DFT results

DFT-r2SCAN predicts that Mg6Ag2Zn (Immm) has an absorptive part of the interband relative permittivity at 3 eV of 4.2 and an absorptive part of the interband relative permittivity at 5 eV of 1.0.
DFT-r2SCAN gives tetragonal Hf₃Mn₂In (P4/mmm) an absorptive part of the interband relative permittivity at 3 eV of 27 and an absorptive part of the interband relative permittivity at 5 eV of 11.
DFT-r2SCAN gives tetragonal Sr₂Pd₃ZnGa₄ (P4̄m2) an absorptive part of the interband relative permittivity at 3 eV of 4.9 and an absorptive part of the interband relative permittivity at 5 eV of 5.1.
DFT-r2SCAN predicts that orthorhombic Y₂Zn₂GeSi (Pmmn) has an absorptive part of the interband relative permittivity at 0.5 eV of 8.7, an absorptive part of the interband relative permittivity at 0.75 eV of 6.1, an absorptive part of the interband relative permittivity at 1 eV of 6.0, an absorptive part of the interband relative permittivity at 1.25 eV of 9.0, an absorptive part of the interband relative permittivity at 1.5 eV of 12 and an absorptive part of the interband relative permittivity at 2 eV of 19.
DFT-r2SCAN gives CoCuGe (P4/nmm) an absorptive part of the interband relative permittivity at 0.5 eV of 18, an absorptive part of the interband relative permittivity at 0.75 eV of 27, an absorptive part of the interband relative permittivity at 1 eV of 72, an absorptive part of the interband relative permittivity at 1.25 eV of 45, an absorptive part of the interband relative permittivity at 1.5 eV of 30 and an absorptive part of the interband relative permittivity at 2 eV of 22.
DFT-r2SCAN gives hexagonal ScGaAl (P6̄m2) an absorptive part of the interband relative permittivity at 3 eV of 19 and an absorptive part of the interband relative permittivity at 5 eV of 8.6.
DFT-r2SCAN predicts that Sr3PdGa3Ge2 (P-62m) has an absorptive part of the interband relative permittivity at 3 eV of 12 and an absorptive part of the interband relative permittivity at 5 eV of 5.8.
r²SCAN+rVV10 predicts that monoclinic Ca₃BiP (P2/m) has an absorptive part of the interband relative permittivity at 0.5 eV of 0.15, an absorptive part of the interband relative permittivity at 0.75 eV of 0.33, an absorptive part of the interband relative permittivity at 1 eV of 0.44, an absorptive part of the interband relative permittivity at 1.25 eV of 1.5, an absorptive part of the interband relative permittivity at 1.5 eV of 2.5 and an absorptive part of the interband relative permittivity at 2 eV of 6.5.
r²SCAN+rVV10 gives tetragonal Y₅SbTe₄ (I4/mmm) an absorptive part of the interband relative permittivity at 3 eV of 5.2 and an absorptive part of the interband relative permittivity at 5 eV of 8.6.
DFT-r2SCAN gives orthorhombic LaPdZn₂Al (Imm2) an absorptive part of the interband relative permittivity at 0.5 eV of 87, an absorptive part of the interband relative permittivity at 0.75 eV of 66, an absorptive part of the interband relative permittivity at 1 eV of 43, an absorptive part of the interband relative permittivity at 1.25 eV of 25, an absorptive part of the interband relative permittivity at 1.5 eV of 16 and an absorptive part of the interband relative permittivity at 2 eV of 12.
DFT-r2SCAN gives Sc6Ni16Al7 (Fm-3m) an absorptive part of the interband relative permittivity at 3 eV of 12 and an absorptive part of the interband relative permittivity at 5 eV of 6.6.
DFT-r2SCAN gives tetragonal Ni₅AuAl₄ (P4/mmm) an absorptive part of the interband relative permittivity at 3 eV of 9.2 and an absorptive part of the interband relative permittivity at 5 eV of 8.1.
DFT-r2SCAN gives YPd14Sn (P4/mmm) an absorptive part of the interband relative permittivity at 3 eV of 10 and an absorptive part of the interband relative permittivity at 5 eV of 6.5.
DFT-r2SCAN predicts that tetragonal Ca₂Pd₃CuSn₄ (P4̄m2) has an absorptive part of the interband relative permittivity at 3 eV of 5.3 and an absorptive part of the interband relative permittivity at 5 eV of 7.0.
DFT-r2SCAN predicts that orthorhombic Ta₄Ga₂C (Pbam) has an absorptive part of the interband relative permittivity at 0.5 eV of 40, an absorptive part of the interband relative permittivity at 0.75 eV of 33, an absorptive part of the interband relative permittivity at 1 eV of 22, an absorptive part of the interband relative permittivity at 1.25 eV of 20, an absorptive part of the interband relative permittivity at 1.5 eV of 21 and an absorptive part of the interband relative permittivity at 2 eV of 20.
DFT-r2SCAN gives monoclinic Sc₆C₂PS₃ (C2/m) an absorptive part of the interband relative permittivity at 3 eV of 8.9 and an absorptive part of the interband relative permittivity at 5 eV of 8.3.
DFT-r2SCAN gives hexagonal NiPtGa (P6₃/mmc) an absorptive part of the interband relative permittivity at 3 eV of 9.0 and an absorptive part of the interband relative permittivity at 5 eV of 7.5.
DFT-r2SCAN predicts that monoclinic RhAuSb₄ (P2₁/c) has an absorptive part of the interband relative permittivity at 0.5 eV of 28, an absorptive part of the interband relative permittivity at 0.75 eV of 26, an absorptive part of the interband relative permittivity at 1 eV of 24, an absorptive part of the interband relative permittivity at 1.25 eV of 35, an absorptive part of the interband relative permittivity at 1.5 eV of 38 and an absorptive part of the interband relative permittivity at 2 eV of 38.
DFT-r2SCAN gives CrB-type YbSi an absorptive part of the interband relative permittivity at 3 eV of 11 and an absorptive part of the interband relative permittivity at 5 eV of 8.8.
DFT-r2SCAN predicts that orthorhombic YMg₂Pt₂ (Cmc2₁) has an absorptive part of the interband relative permittivity at 3 eV of 9.3 and an absorptive part of the interband relative permittivity at 5 eV of 5.2.
DFT-r2SCAN predicts that orthorhombic Zr₃PtO (Cmcm) has an absorptive part of the interband relative permittivity at 3 eV of 12 and an absorptive part of the interband relative permittivity at 5 eV of 11.
DFT-r2SCAN predicts that orthorhombic LaYPt₁₀ (Pmmm) has an absorptive part of the interband relative permittivity at 3 eV of 14 and an absorptive part of the interband relative permittivity at 5 eV of 7.1.
DFT-r2SCAN gives tetragonal MgRhAu₂ (P4/mmm) an absorptive part of the interband relative permittivity at 3 eV of 11 and an absorptive part of the interband relative permittivity at 5 eV of 5.3.
DFT-r2SCAN predicts that orthorhombic Sc₂ZrNiCu₂In₃ (Amm2) has an absorptive part of the interband relative permittivity at 0.5 eV of 32, an absorptive part of the interband relative permittivity at 0.75 eV of 30, an absorptive part of the interband relative permittivity at 1 eV of 24, an absorptive part of the interband relative permittivity at 1.25 eV of 31, an absorptive part of the interband relative permittivity at 1.5 eV of 30 and an absorptive part of the interband relative permittivity at 2 eV of 24.